Computed values

| compound | space group | method | remark | result |
|---|---|---|---|---|
| C19H15ClN2O | P-1 | r2SCAN+rVV10 | - | electrons per atom (filled shells, N 2p) 3.8; band centre from the valence band top (filled shells, N 2p) -5.43 eV; electrons per atom (filled shells, Cl 3p) 5.1; band centre from the valence band top (filled shells, Cl 3p) -3.96 eV |
| SrPd<sub>2</sub>Al<sub>10</sub> | Cmcm | DFT (r2SCAN) | - | electrons per atom (filled shells, Pd 4d) 9.3; band centre from the Fermi level (filled shells, Pd 4d) -4.76 eV; electrons per atom (filled shells, Al 3p) 2.2; band centre from the Fermi level (filled shells, Al 3p) -4.26 eV |
| Fm-3m ZrO2(111) on Fm-3m MgS(100) | - | r2SCAN+rVV10 with HSE06 band edges | - | valence offset (film less substrate) -1.94 eV; conduction offset (film less substrate) -0.775 eV |
| orthorhombic ZrGeTe<sub>4</sub>(010)/tetragonal CuInSe<sub>2</sub>(110) junction | - | r2SCAN+rVV10 | - | work of separation 0.292 J/m²; shortest distance across 3.02 Å; interface dipole -0.479 eV |
| UTiNb2O10 | Fddd | DFT (r2SCAN) | - | energy above hull 0.0 meV/atom; cohesive energy 6.77 eV/atom; density 5.50 g/cm³; formation energy with spin-orbit coupling -3.101 eV/atom |
| Li<sub>2</sub>MoO<sub>3</sub>(TeO<sub>3</sub>) | P2<sub>1</sub>/c | DFT (r2SCAN) | - | mean on site force constant (Li) 53 N/m; mean on site force constant (Mo) 811 N/m; mean on site force constant (Te) 452 N/m; mean on site force constant (O) 240 N/m |
| Zr<sub>2</sub>Pt<sub>2</sub>AlSb | I-42d | r2SCAN + SOC | The undoped crystal's own electrons and holes change the coefficient by 10 μV/K or more up to 10¹⁸ per cm³ at 900 K, and the second set's often at heavier doping and lower temperature too. Those values hang on the gap, and on giving electrons and holes the same relaxation time. HSE06 gives these bands a gap of 1.33 eV | undoped Seebeck coefficient with scattering by density of states (600 K) -486 μV/K; undoped Seebeck coefficient with scattering by density of states (900 K) -375 μV/K |
| PrSF | P4/nmm | DFT (r2SCAN) | - | formation energy -3.4 eV/atom |